DFT results

| Crystal | Symmetry | Method | Result |
|---|---|---|---|
| Ba(N3)2 | I422 | r²SCAN | volume of the unit cell (14 atoms) 240.2 Å³; volume per atom 17.16 Å³ |
| Sn4SbAs2 | P1 | HSE | volume of the conventional unit cell (Z = 2) 423.0 Å³ |
| rock salt radium oxide | - | PET-MAD-S 1.6 (machine-learned potential) | cell volume V 186.3 Å³; number of formula units Z 4; volume per atom 23.29 Å³ |
| B2 MgTl | - | r²SCAN | unit cell volume 47.92 Å³; number of formula units Z 1 |
| SiSn | P63mc | WC | cell volume V 107.5 Å³; number of formula units Z 2; volume per atom 26.88 Å³ |
| Ga3Al2N2P3 | Cm | r²SCAN | unit cell volume 320.8 Å³; number of formula units Z 2 |
| ZrOs2 | P63/mmc | MACE-MPA-0 (machine-learned potential) | conventional cell volume 204.1 Å³; number of formula units Z 4; volume per atom 17.01 Å³ |
| Ta2Cr4Zn3N3 | C2/c | r²SCAN | unit-cell volume (Z = 4) 556.3 Å³; volume per atom 11.59 Å³ |
| Rb2TlInO4 | P2/m | MACE-MPA-0 (machine-learned potential) | cell volume (Z = 1) 134.7 Å³ |
| HfZrRu2H6 | Amm2 | r²SCAN | unit cell volume 174.4 Å³; number of formula units Z 2; volume per atom 8.720 Å³ |
| GaIn3AlN5 | R3m | GGA-PBEsol | cell volume (hexagonal axes, 30 atoms) 408.6 Å³; volume per atom 13.62 Å³ |
| Rb2MnS2 | P42/mcm | r²SCAN | volume of the unit cell 295.0 Å³; number of formula units Z 2 |
| VCr6Al | P4/mmm | GGA-PBE | unit cell volume 99.04 Å³; number of atoms in the cell 8 |
| tantalum digermanide (TaGe2) | C2/m | r²SCAN | unit cell volume (12 atoms) 213.5 Å³ |
| hieratite (KSF) | - | r²SCAN | conventional cell volume 518.9 Å³; number of atoms in the cell 36; volume per atom 14.41 Å³ |
| Nb4VRu | P4/mmm | PET-OMat-S (machine-learned potential) | cell volume V (Z = 1) 100.7 Å³ |